Computed values

Compound  Space group  Case  Method  Magnetization M [μB/atom]
CuCo5  P-62m  -  HISS  1.63
hexagonal CsCeTe2  P63/mmc  -  r2SCAN+rVV10  0.00
orthorhombic MgFeGe  Pnma  -  r²SCAN  0.00
tetragonal CaFeSb2  P4/nmm  at 3 GPa  MS-B86bl  0.00